DFT results

## ZnSc2InN in P4/mmm
MACE-MPA-0 (machine-learned potential) results
unit cell volume (5 atoms): 82.73 Å³